First-principles data

According to r2SCAN, BiVO₃ (R3c) has a unit cell volume (hexagonal axes) of 368.0 Å³, a number of atoms in the cell of 30 and a volume per atom of 12.27 Å³.

According to r2SCAN, Ti₄MoIr₃ (I4/mmm) has a unit cell volume of 238.9 Å³ and a number of formula units Z of 2.